Calculated properties

We ran r²SCAN on orthorhombic CaCd2Pt in Pnma and found that its resistivity times mean free path along worst axis is 20.8 ×10⁻¹⁶ Ω m².
We ran r²SCAN on orthorhombic Au5BaGa3 in Cmcm and found that its resistivity times mean free path along worst axis is 28.1 ×10⁻¹⁶ Ω m².
We ran r²SCAN on monoclinic Cu2Ni2PtZn2 in C2/m and found that its resistivity times mean free path along worst axis is 10.1 ×10⁻¹⁶ Ω m².
When orthorhombic Ge2MoPt2Si in Pmc21 is calculated with r²SCAN, the resistivity times mean free path along worst axis is 54.4 ×10⁻¹⁶ Ω m².
We ran r²SCAN on tetragonal Ag2Al2Y in I4/mmm and found that its resistivity times mean free path along worst axis is 13.8 ×10⁻¹⁶ Ω m².
When tetragonal Al4ScY3 in P4/mmm is calculated with r²SCAN, the resistivity times mean free path along worst axis is 36.1 ×10⁻¹⁶ Ω m².
We ran r²SCAN on tetragonal AuCu4Ge3La2 in P-4m2 and found that its resistivity times mean free path along worst axis is 28.1 ×10⁻¹⁶ Ω m².
When Mg8Ga2Ge in C2/m is calculated with r²SCAN, the resistivity times mean free path along worst axis is 21.8 ×10⁻¹⁶ Ω m².
When hexagonal BiC2GeZr4 in P-6m2 is calculated with r²SCAN, the resistivity times mean free path along worst axis is 38.1 ×10⁻¹⁶ Ω m².
When Ca2Rh5InB2 in P4/mbm is calculated with r²SCAN, the resistivity times mean free path along worst axis is 24.8 ×10⁻¹⁶ Ω m².
When NiIr6Ga5 in Immm is calculated with r²SCAN, the resistivity times mean free path along worst axis is 31.8 ×10⁻¹⁶ Ω m² and the spin polarisation of current is 64 %.
When Mg3Cu4Zn2 in C2/m is calculated with r²SCAN, the resistivity times mean free path along worst axis is 11.0 ×10⁻¹⁶ Ω m².